Computed values

With PET-MAD-S 1.6 (machine-learned potential), we obtain for ZnO (space group F-43m) a unit-cell volume (Z = 4) of 94.32 Å³.
Calculations on Rh4Zn3Al (space group I4/mmm) with DFT (r2SCAN) yield a unit-cell volume of 212.0 Å³ and a number of formula units Z of 2.
With DFT (r2SCAN), we obtain for Ir$_{2}$AgCuAl$_{2}$ (space group No. 99) a cell volume of 168.9 Å³, a number of formula units Z of 2 and a volume per atom of 14.08 Å³.
With BEEF-vdW, we obtain for CuAu$_{2}$PdIn (space group No. 156) (remark: doubtful: this method may have relaxed the cell to another structure than the given one) a conventional cell volume (5 atoms) of 96.47 Å³ and a volume per atom of 19.29 Å³.
With B1WC, we obtain for KLiRbIrH$_{6}$ (space group No. 216) a unit cell volume (Z = 4) of 553.3 Å³ and a volume per atom of 13.83 Å³.
Calculations on 2H-germanium with DFT (PBEsol) yield a cell volume (4 atoms) of 91.16 Å³.
Calculations on Nb$_{2}$W$_{3}$ (space group No. 12) with SevenNet-0 (machine-learned potential) yield a cell volume of 169.4 Å³ and a number of atoms in the cell of 10.
Calculations on Ti5Cd3 (space group Cmmm) with PET-OMat-S (machine-learned potential) yield a unit-cell volume of 296.0 Å³, a number of formula units Z of 2 and a volume per atom of 18.50 Å³.
Calculations on cubic HfO2 (space group Fm-3m) with PBE+rVV10L yield a conventional cell volume of 129.6 Å³, a number of formula units Z of 4 and a volume per atom of 10.80 Å³.
With DFT (r2SCAN), we obtain for Li$_{2}$SrO$_{2}$ (space group No. 164) a volume of the unit cell (5 atoms) of 59.80 Å³ and a volume per atom of 11.96 Å³.
With DFT (r2SCAN), we obtain for InAlSe$_{3}$ (space group No. 9) a unit-cell volume of 551.0 Å³ and a number of atoms in the cell of 20.
With MACE-MPA-0 (machine-learned potential), we obtain for LiNbO3 (space group C2/m) a unit cell volume of 253.3 Å³ and a number of atoms in the cell of 20.
Calculations on Rb$_{2}$TeCl$_{2}$Br$_{4}$ (space group No. 87) with hybrid DFT (HSE06) yield a conventional cell volume of 637.7 Å³ and a number of atoms in the cell of 18.
Calculations on SnSi6C (space group P-42m) with DFT (r2SCAN) yield a unit-cell volume (8 atoms) of 149.3 Å³.
With PET-OMat-S (machine-learned potential), we obtain for Mg$_{2}$Cd$_{2}$HgSe$_{5}$ (space group No. 156) a unit cell volume of 578.1 Å³ and a number of formula units Z of 2.
Calculations on purple plague (AuAl2) (space group Fm-3m) with SCAN yield a volume of the unit cell (Z = 4) of 212.3 Å³.
With DFT (r2SCAN), we obtain for TaNb$_{3}$C$_{2}$N$_{2}$ (space group No. 139) a unit cell volume of 175.3 Å³, a number of formula units Z of 2 and a volume per atom of 10.95 Å³.
Calculations on CuTiF6 (space group P-1) with DFT (r2SCAN) yield a cell volume V (Z = 1) of 101.1 Å³.
With BLYP, we obtain for δ-dierbium trisulfide (space group No. 11) a unit cell volume of 736.2 Å³ and a number of atoms in the cell of 30.
Calculations on CdSn$_{2}$CuO$_{4}$ (space group No. 99) with rev-vdW-DF2 yield a cell volume (Z = 1) of 130.7 Å³.
With hybrid DFT (HSE06), we obtain for CsBaBr$_{3}$ (space group No. 62) a conventional cell volume of 852.2 Å³, a number of formula units Z of 4 and a volume per atom of 42.61 Å³.
Calculations on Gd2ReO5 (space group P4/n) with DFT (r2SCAN) yield a unit cell volume of 420.2 Å³ and a number of formula units Z of 4.
Calculations on MgSc8In22TcS48 (space group R3) with DFT (r2SCAN) yield a conventional cell volume (hexagonal axes, Z = 3) of 5242 Å³ and a volume per atom of 21.84 Å³.
With DFT (PBEsol), we obtain for Li2AlIrO4 (space group P2/m) a unit-cell volume of 71.24 Å³ and a number of atoms in the cell of 8.
Calculations on Co2FeRuS5 (space group I-4) with r²SCAN+rVV10 yield a volume of the unit cell of 2258 Å³ and a number of atoms in the cell of 144.
With r²SCAN+D3(BJ), we obtain for moschelite (dimercury diiodide) (space group No. 139) a volume of the conventional unit cell of 286.5 Å³ and a number of atoms in the cell of 8.
Calculations on Ba$_{2}$Mn$_{2}$OSe$_{2}$F$_{2}$ (space group No. 139) with DFT (PBEsol) yield a unit cell volume (18 atoms) of 346.4 Å³.
Calculations on CuAu-type copper indium disulfide with DFT (PBE) yield a cell volume of 87.36 Å³ and a number of atoms in the cell of 4.
With r²SCAN+SOC, we obtain for In$_{4}$AlPBi$_{4}$ (space group No. 119) a volume of the unit cell of 692.1 Å³ and a number of atoms in the cell of 20.
Calculations on Pd$_{4}$Cu$_{3}$Au (space group No. 51) with DFT (r2SCAN) yield a cell volume of 225.8 Å³ and a number of formula units Z of 2.
Calculations on NiSi (nickel monosilicide) (space group No. 59) with DFT-LDA yield a conventional cell volume of 44.27 Å³ and a number of formula units Z of 2.
With DFT (r2SCAN), we obtain for rock-salt yttrium(III) nitride (space group No. 225) a volume of the conventional unit cell of 117.4 Å³, a number of formula units Z of 4 and a volume per atom of 14.67 Å³.